{"formula": "Rb3KF6", "sg": "C2/m", "xc": "DFT (r2SCAN)", "effective mass of electrons [m₀]": 13.00}
{"formula": "PtN2", "sg": "Pa-3", "case": "-1.6% biaxial strain in the (001) plane", "xc": "DFT (LDA)", "strain energy [meV atom⁻¹]": 13.92, "average in-plane stress (tensile positive) [GPa]": -16.05}
{"formula": "high-temperature clinoenstatite (MgSiO3)", "sg": "C2/c", "case": "Al on Mg's site, site 4e at 0 0.1 0.25, in the growth that favours it most", "xc": "r²SCAN with HSE06 band edges", "formation energy with the Fermi level at midgap [eV]": -0.36}
{"formula": "Bi2Co2O7", "sg": "Fd-3m, cubic", "xc": "hybrid DFT (HSE06)", "magnitude of the largest O magnetic moment within atomic spheres [μB]": 0.21, "magnitude of the largest Co magnetic moment within atomic spheres [μB]": 0.16}